{"compound": "Nb2TiPtS8", "space_group": "P3m1", "system": "+2.4% biaxial strain in the (0001) plane, other dimensions held", "method": "rVV10", "DOS near EF (about ±0.4 eV) [states/eV per atom]": 0.471, "elastic strain energy [meV atom⁻¹]": 12.86, "average in-plane normal stress (+ tensile, − compressive) [GPa]": 4.052}
{"compound": "Ga2ZnPdCa", "space_group": "I-4m2", "method": "DFT-PBEsol", "resistivity ρ at 300 K [μΩ·cm]": 18.3}
{"compound": "Sn2CeNaCl8", "space_group": "P-1", "method": "r2SCAN+U", "Cl 3p PDOS per atom integrated over occupied states": 5.5, "VBM-referenced center of mass of the occupied Cl 3p partial DOS [eV]": -2.87}
{"compound": "CuSr2Si3", "space_group": "Fmmm", "method": "DFT (r2SCAN)", "remark": "metallic, and in good metals electrons carry most of the heat", "Pugh's ductility index (B/G)": 1.23, "P-wave velocity VP [km/s]": 5.92, "shear sound velocity [km/s]": 3.70, "average speed of sound [km/s]": 4.07, "ΘD [K]": 429, "minimal lattice thermal conductivity (k_min) [W/(m·K)]": 0.93}
{"compound": "PuS2Br2", "space_group": "C2/m", "method": "r2SCAN+rVV10", "EFG tensor eigenvalue Vzz for Br [×10²¹ V/m²]": -9.30, "quadrupole asymmetry parameter for bromine": 0.85, "magnitude of CQ(Br) [MHz]": 69.4, "Br NQR frequency ν_NQR (highest line) [MHz]": 38.6}
{"compound": "BaSi6 on 4H-SiC(0001)", "method": "r2SCAN with HSE06 band edges", "remark": "this method failed its lab check", "electron Schottky barrier [eV]": 1.32, "hole Schottky barrier [eV]": 1.81}
{"compound": "AlPd3Mn2", "space_group": "P2/m", "method": "DFT (r2SCAN)", "elastic stiffness constant C46 [GPa]": 21.0}
{"compound": "Fe2CdTlCl8", "space_group": "P1", "method": "r2SCAN+U+rVV10", "average Tl Bader charge [e]": 0.79, "average Cd Bader charge [e]": 1.23, "average Fe Bader charge [e]": 1.47, "average Cl Bader charge [e]": -0.62}
{"compound": "Zn(AsF6)2 (zinc hexafluoroarsenate)", "space_group": "P-1", "method": "r2SCAN+rVV10", "exfoliation energy normalised by in-plane area [meV/Å²]": 15.3, "layer exfoliation energy (ΔE_exf) [meV atom⁻¹]": 23, "ionization potential (IP) of the isolated layer [eV]": 11.14, "monolayer electron affinity [eV]": 5.61}
{"compound": "(10-10) GaIn2Mg3Ca3 surface", "space_group": "P-62m", "system": "20.6 Å film", "method": "hybrid DFT (HSE06)", "remark": "doubtful: it includes the strain energy of another functional's geometry", "specific surface energy [J m⁻²]": 0.86}
{"compound": "FeCaPN", "space_group": "P4/nmm", "method": "DFT (r2SCAN)", "calculated E_gap [eV]": 0.00}
{"compound": "Ni2YAsN", "space_group": "Cmcm", "method": "DFT (r2SCAN)", "mean atomic volume [Å3/atom]": 13.4}